{"compound": "K₂RuI₆", "space_group": "Fm3̄m", "method": "r2SCAN meta-GGA", "magnetization M [Bohr magnetons per atom]": 0.22}